SevenNet-0 (machine-learned potential) gives wurtzite CuI [P6_3mc] a cell volume V of 111.0 Å³ and a number of formula units Z of 2.
SevenNet-0+D3(BJ) (machine-learned potential) predicts that CH2Br2 [C2/c] has a cell volume V (Z = 8) of 725.9 Å³ and a volume per atom of 18.15 Å³.
DFT-r2SCAN predicts that Cu3FePd6 [P2_1/m] has a cell volume V (Z = 2) of 275.8 Å³.
optB88-vdW predicts that bcc Sr has a cell volume V (2 atoms) of 103.0 Å³ and a volume per atom of 51.51 Å³.
DFT-PBE gives AlTa [P-3m1] a cell volume V (Z = 2) of 69.54 Å³.
TPSS gives BaCaO6TiZr [F-43m] a cell volume V of 533.6 Å³, a number of formula units Z of 4 and a volume per atom of 13.34 Å³.
r2SCAN0 gives olivine S4Tm2Zn a cell volume V (28 atoms) of 642.9 Å³ and a volume per atom of 22.96 Å³.
SevenNet-l3i5 (machine-learned potential) gives CuPt5 [P-62m] a cell volume V (6 atoms) of 91.26 Å³.
DFT-r2SCAN gives NiO8Ta3 [Cm] a cell volume V of 311.8 Å³ and a number of formula units Z of 2.
DFT-PBEsol predicts that Fe6InSb [P4/mmm] has a cell volume V (Z = 1) of 104.9 Å³.
DFT-r2SCAN gives Co2GePd [Fm-3m] (remark: doubtful) a cell volume V of 202.2 Å³, a number of atoms in the cell of 16 and a volume per atom of 12.64 Å³.
DFT (LDA) predicts that GeLi2N2 [I4/mmm] has a cell volume V of 136.2 Å³ and a number of formula units Z of 2.